DFT results

Q: What does r2SCAN+rVV10 give for amorphous Si oxynitride with 59% N (remark: a learned potential made the glass)?
A: The electronic dielectric constant is 3.33 and the static dielectric constant is 6.80.